Computed values

At the PBE+U level, Fe3Si2O8 [P21/c] shows a unit cell volume of 295.6 Å³, a number of atoms in the cell of 26 and a volume per atom of 11.37 Å³.

At the GGA-PBEsol level, orthorhombic Sn₄Mo₃Y₂ [Immm] shows a unit cell volume of 791.6 Å³ and a number of atoms in the cell of 36.

At the r2SCAN+D4 level, AsCl5 [P-43m] shows a unit cell volume of 189.5 Å³, a number of atoms in the cell of 6 and a volume per atom of 31.59 Å³.

According to PET-OMat-S (machine-learned potential), zinc-blende BiIn has a unit cell volume of 323.3 Å³ and a number of atoms in the cell of 8.

At the LDA level, trigonal ordered In₀.₅Al₀.₅N [P3m1] shows a unit cell volume of 101.1 Å³ and a number of atoms in the cell of 8.

According to vdW-DF-cx, YScS2I2 [Pmm2] has a unit cell volume (Z = 1) of 187.0 Å³.

According to LDA, 3R-ScCuO₂ has a unit cell volume (hexagonal axes, 12 atoms) of 145.6 Å³ and a volume per atom of 12.13 Å³.

At the GGA-PBEsol level, hexagonal TaNb₃N₄ [P6̄m2] shows a unit cell volume of 83.50 Å³ and a number of formula units Z of 1.

At the r2SCAN+rVV10 level, monoclinic PaCu₂Cs₂Se₄ [C2/m] shows a unit cell volume of 499.9 Å³, a number of atoms in the cell of 18 and a volume per atom of 27.77 Å³.

At the r²SCAN level, triclinic Pt₂YCa₅ [P1̄] shows a unit cell volume (16 atoms) of 493.8 Å³.

At the r²SCAN level, cubic HfCa₆S₈ [Fm3̄m] shows a unit cell volume (Z = 4) of 1439 Å³ and a volume per atom of 23.99 Å³.

According to r²SCAN, triclinic W₁₂Al₇PdO₄₈ [P1] has a unit cell volume (68 atoms) of 1044 Å³ and a volume per atom of 15.35 Å³.